DFT results

r2SCAN+rVV10 predicts that monoclinic GdGeKS$_{4}$ [P2$_{1}$, No. 4] has a total spin moment of 0.00 μB/formula unit. r2SCAN+rVV10 gives tetragonal AlBaIr [P4/nmm, No. 129] a total spin moment of 0.00 μB/formula unit. r2SCAN gives tetragonal CdNpO$_{8}$Pa$_{2}$ [I$\bar{4}$m2, No. 119] a total spin moment of 0.00 μB/formula unit. r2SCAN predicts that Na4IrGe [I422] has a total spin moment of 0.00 μB/formula unit. r2SCAN+rVV10 predicts that orthorhombic AgBiRb$_{2}$ [Cmcm, No. 63] has a total spin moment of 0.00 μB/formula unit. PBEsol gives Co4CO [Fdd2] (remark: doubtful; another spin order may be lower) a total spin moment of 3.80 μB/formula unit. r2SCAN predicts that hexagonal AlBaZn [P$\bar{6}$m2, No. 187] has a total spin moment of 0.17 μB/formula unit. PBE gives tetragonal B$_{4}$Ir$_{4}$KLi [P4/mmm, No. 123] a total spin moment of 0.00 μB/formula unit. r2SCAN+rVV10 predicts that orthorhombic Ag$_{2}$NbTaTe$_{5}$ [Cmc2$_{1}$, No. 36] (remark: the magnetic order is undecided) has a total spin moment of 0.23 μB/formula unit. WC gives NiFe [P-6m2] a total spin moment of 3.14 μB/formula unit. r2SCAN+rVV10 predicts that Sr2CuO2Br [R-3m] has a total spin moment of 0.00 μB/formula unit. HSE06 predicts that orthorhombic LaN$_{2}$OTa [Fmmm, No. 69] has a total spin moment of 0.00 μB/formula unit. r2SCAN gives cubic GaPtSn [F$\bar{4}$3m, No. 216] a total spin moment of 0.00 μB/formula unit. PBE predicts that hexagonal CrF$_{3}$ [P6$_{3}$/mmc, No. 194] has a total spin moment of 0.00 μB/formula unit. r2SCAN+rVV10 predicts that triclinic Bi$_{2}$Te$_{5}$W [P1, No. 1] has a total spin moment of 0.00 μB/formula unit. r2SCAN predicts that cubic Pt$_{3}$Sb [Pm$\bar{3}$m, No. 221] has a total spin moment of 0.00 μB/formula unit. r2SCAN predicts that tetragonal Pd$_{5}$SeSr [P4/mmm, No. 123] has a total spin moment of 0.00 μB/formula unit. B3LYP predicts that orthorhombic AgAlCd$_{2}$O$_{4}$ [Pmn2$_{1}$, No. 31] has a total spin moment of 0.00 μB/formula unit. r2SCAN+rVV10 predicts that hexagonal B$_{2}$O$_{6}$Tl$_{2}$Zr [P6$_{3}$, No. 173] has a total spin moment of 0.00 μB/formula unit. r2SCAN0 gives Ba3In4O9 [R32] a total spin moment of 0.00 μB/formula unit. r2SCAN gives rhombohedral LiNb$_{4}$S$_{8}$ [R3m, No. 160] (remark: the magnetic order is undecided) a total spin moment of 1.77 μB/formula unit. r2SCAN gives K3Sc4Zr8O8N8 [R3m] a total spin moment of 0.00 μB/formula unit. r2SCAN predicts that cubic CoKO$_{3}$ [Pm$\bar{3}$m, No. 221] has a total spin moment of 4.12 μB/formula unit. PBE+U predicts that orthorhombic F$_{6}$Mn$_{4}$O [Ccce, No. 68] has a total spin moment of 0.00 μB/formula unit.